Computed values

r²SCAN gives the Sc-Cu-Ga-Al compound Sc₂Cu₄Ga₃Al (space group P4̄m2) a volume of the conventional unit cell of 156.6 Å³ and a number of formula units Z of 1.
PET-OMat-S (machine-learned potential) gives the Ir-Zn compound IrZn (space group P6₃/mmc) a volume of the unit cell (4 atoms) of 70.45 Å³.
vdW-DF3-opt1 gives the Nb-Ru-Mo compound Nb₃Ru₂Mo₂ (space group R3̄m) a unit cell volume (hexagonal axes) of 329.9 Å³ and a number of atoms in the cell of 21.
r²SCAN gives strontium lanthanum zinc silicide (SrLaZn₂Si₂) (space group P3̄m1) a conventional cell volume (Z = 1) of 139.0 Å³ and a volume per atom of 23.17 Å³.
r²SCAN gives SrMoSiO₆ (space group P2/c) a volume of the unit cell of 514.4 Å³ and a number of formula units Z of 4.
GAM gives CaCu₃Si₃GeO₁₂ (space group R3̄) a unit cell volume (hexagonal axes, 60 atoms) of 542.3 Å³.
r²SCAN predicts that hexagonal WSi2 (space group P6222) has a unit cell volume (9 atoms) of 120.0 Å³ and a volume per atom of 13.34 Å³.
r²SCAN predicts that Ba2Zr7O16 (space group R-3) has a cell volume (hexagonal axes, 75 atoms) of 988.5 Å³ and a volume per atom of 13.18 Å³.
r2SCAN+D3(BJ)-ATM gives Nb₄CN₃ (space group P6̄m2) a conventional cell volume of 87.92 Å³, a number of atoms in the cell of 8 and a volume per atom of 10.99 Å³.
r²SCAN gives calcium iridium indium nitride (Ca₂IrInN) (space group P4/mmm) a cell volume of 99.20 Å³ and a number of atoms in the cell of 5.
r2SCAN+rVV10 gives Rb3PmSm2S6 (space group C2/m) a cell volume (Z = 2) of 679.7 Å³ and a volume per atom of 28.32 Å³.
LDA gives the Ba-Sr-Bi compound BaSrBi (space group P4/nmm) a cell volume of 232.8 Å³, a number of formula units Z of 2 and a volume per atom of 38.80 Å³.
r2SCAN+rVV10 gives actinium protactinium hafnium sulfide (AcPaHfS₆) (space group P3̄1c) a cell volume V (Z = 2) of 488.7 Å³.
vdW-DF2 predicts that the Sc-Rh compound ScRh₃ (space group Pm3̄m) has a volume of the conventional unit cell (4 atoms) of 65.44 Å³ and a volume per atom of 16.36 Å³.
HSE gives rock-salt CsH (space group Fm-3m) a cell volume V (8 atoms) of 262.3 Å³.
PET-MAD-S 1.6 (machine-learned potential) predicts that titanium vanadium molybdenum silicide (TiVMoSi₆) (space group P2) has a cell volume V (Z = 1) of 117.9 Å³.